Calculations on Ho4IrIn (F-43m) with DFT (r2SCAN) yield a CIELAB lightness L* of 74, a CIE 1976 a* coordinate of 0.00, a b* (CIELAB color) of -7 and a chroma C* of 7.
Calculations on CoMoPtV (Pmmm, No. 47) with DFT (r2SCAN) yield a CIELAB lightness L* of 83, a CIE 1976 a* coordinate of 0.00, a b* (CIELAB color) of 0.00 and a chroma C* of 0.00.
Calculations on K2Te2Tl (Ibam, No. 72) with r2SCAN+rVV10 yield a CIELAB lightness L* of 55, a CIE 1976 a* coordinate of 10, a b* (CIELAB color) of -1 and a chroma C* of 10.
With DFT (r2SCAN), we obtain for Bi2Pd8Zn (C2/m, No. 12) a CIELAB lightness L* of 81, a CIE 1976 a* coordinate of 0.00, a b* (CIELAB color) of 3 and a chroma C* of 3.
Calculations on Co2ScTi2 (I4/mmm, No. 139) with DFT (r2SCAN) yield a CIELAB lightness L* of 78, a CIE 1976 a* coordinate of 0.00, a b* (CIELAB color) of 1 and a chroma C* of 1.
Calculations on Ga5In2Zn4 (C2/m, No. 12) with DFT (r2SCAN) yield a CIELAB lightness L* of 92, a CIE 1976 a* coordinate of 0.00, a b* (CIELAB color) of 0.00 and a chroma C* of 0.00.
With DFT (r2SCAN), we obtain for Co3Ge7 (Im-3m) a CIELAB lightness L* of 81, a CIE 1976 a* coordinate of -3, a b* (CIELAB color) of 3 and a chroma C* of 4.
Calculations on Au3In2Sb (Cmcm, No. 63) with DFT (r2SCAN) yield a CIELAB lightness L* of 90, a CIE 1976 a* coordinate of -1, a b* (CIELAB color) of 3 and a chroma C* of 3.